A random solid solution of Lu2Ru0.25Ti1.75O7 (Fd-3m) was studied in DFT-r2SCAN (remark: The cell didn't keep the structure that is given, since the atoms of one kind of site moved 0.18 Å together, so its values are those of a distorted form), where its average magnitude of the local Ru spin moment (atomic spheres) equals 1.20 μB.